DFT results

Formula	Symmetry	System	Functional	Remark	Result
Rb3ReF8	P63mc	-	DFT (r2SCAN)	-	ΔE_hull 0.0 meV atom⁻¹; E_coh per atom 4.20 eV per atom; theoretical density 4.78 g/cm^3; heat of formation with spin-orbit effects included -2.790 eV per atom
LuTiO3	Pnma	-	r2SCAN+U	-	Lu root mean square displacement (1D RMSD) at 298 K 0.071 Å; Ti root mean square displacement (1D RMSD) at 298 K 0.060 Å; O root mean square displacement (1D RMSD) at 298 K 0.080 Å
tetragonal CuAlS2(110) on a cubic C(110) substrate	-	-	r2SCAN+rVV10 with HSE06 band edges	-	VBO (CuAlS2 relative to C) 0.12 eV; CBO (CuAlS2 relative to C) -2.04 eV
ScVTe2O8	P2_1/c	Zr_{Sc}	r2SCAN+rVV10 with HSE06 band edges	further charges may be stable	E_ZPL (hole capture, initial charge 0) 3.19 eV; lattice relaxation energy for hole capture by the 0 charge state 0.98 eV; average phonon energy ⟨ħω⟩ for hole trapping at a defect of charge 0 75 meV; lower bound on the HR factor for hole capture at charge 0 13.1; ΔEb (classical, nonradiative hole capture, q = 0) 1.24 eV; peak photon energy emitted if hole capture by the 0 charge state is radiative 2.21 eV
Ge3Si	Pmma	-	DFT (r2SCAN)	-	computed band gap 0.54 eV
Cd2HgZn2Te5	I-4m2	-	evGW0@r2SCAN	-	computed lowest direct band-gap energy E_dir 1.588 eV
zircon LuVO4 (101) surface	-	Lu termination above 2 O, from the bulk band edges	hybrid DFT (HSE06)	-	surface ionization potential (IP) 7.04 eV
MnRh5Zn6	Immm	-	DFT (r2SCAN)	-	volume per atom 13.5 Å³ per atom
MgHg2Cd2Te5	I-4m2	V_{Te}, 2c site at fractional coordinates (0, 0.5, 0.25), growth optimized for forming this defect	r2SCAN+rVV10 with HSE06 band edges	-	E_form at the VBM (q = +2) 0.28 eV; E_form at the VBM (q = 0) 1.27 eV; E_form at the VBM (q = -1) 2.40 eV; E_form at the VBM (q = -2) 3.19 eV
pyrochlore Bi2Sn2O7	Fd-3m	-	TM	-	volume per atom 13.8 Å³ per atom
P-3m1 La2O3(0001) on P63/mmc Ru(0001)	-	-	r2SCAN+rVV10	this method missed its lab check	out-of-plane static εr of the film 25.3
Nb3FeRh2	P4/mmm	-	hybrid DFT (HSE06)	-	computed band gap 0.00 eV